First-principles data

| formula | space group | case | method | remark | result |
|---|---|---|---|---|---|
| Ca2O2Br3 | C2/m, #12 | - | r²SCAN+rVV10 | - | largest spin moment within a sphere 0.32 μB |
| Ni2Sc5 | C2/c, #15 | - | r²SCAN | - | interband ε2 (3 eV) 12; interband ε2 (5 eV) 4.9 |
| Al2La4O | I4/mmm, #139 | using the La4In2O cell parameters | HSE06 | - | density of states within about 0.2 eV of the Fermi level 0.435 states/eV per atom; shear modulus (Hill average) 28.44 GPa; Young's modulus (Hill average) 71.14 GPa; elastic constant C11 103.3 GPa; elastic constant C12 32.66 GPa; elastic constant C13 25.04 GPa |
| ZnRhSm(210) slab | Pnma, #62 | Rh termination above Sm | r²SCAN | - | surface energy 1.14 J/m² |
| Al2MgSe4 | I-42m, #121 | - | PBEsol | - | volume 24.7 Å³ per atom |
| MoTiTe4 | P-3m1, #164 | bismuth-on-tellurium substitution (Bi_Te) (site 1 of 4), site fraction 1/24 | vdW-DF2 | doubtful: it includes the strain energy of another functional's geometry | substitution energy 1.67 eV |
| Pd2RbCs3H8 | P-4, #81 | - | SOGGA | doubtful: it includes the strain energy of another functional's geometry | energy of mixing from Cs2PdH4 and Rb2PdH4 in the P42/mnm structure 1.899 meV/atom |
| NiCs2Br5 | I4mm, #107 | - | HSE06 | - | sizes of the largest moments within atomic spheres (Ni) 1.22 μB |
| ZnAg | Cmcm, #63 | - | r²SCAN | - | wavelength (dip in reflectance) 490 nm; reflectance (dip in reflectance) 60 % |
| dilead molybdate (Pb2MoO5) | C2/m, #12 | - | HSE06 | - | theoretical least direct gap 4.00 eV |
| V2ZrSc6YLi2N11 | Pm, #6 | double counting: fixed, bands: r2scan, kelvin: 600 | r²SCAN+DMFT at 600 K with a fixed double counting, paramagnetic | - | paramagnet's gap by DMFT 0.0 eV; paramagnet's largest lasting local moment along one axis by DMFT 1.26 μB; largest instantaneous local moment along one axis by DMFT 2.03 μB |
| RuCr3N | Pm-3m, #221 | - | r²SCAN | - | interband ε2 (3 eV) 14; interband ε2 (5 eV) 8.8 |